Calculated properties

Formula	Space group	Functional	Remark	Calculated band gap [eV]
Nd3NS3	Pnma	GW (G0W0@r2SCAN)	4f levels left out	2.3
Hf3Ti3Ir2	R32	PBEsol+SOC	-	0.0